Calculated properties

Compound; Space group; System; Theory; Specific surface energy [J m-2]
(100)-oriented tetragonal RhCoP surface; P4/nmm; 14.0 Å thick layer; r2SCAN; 2.2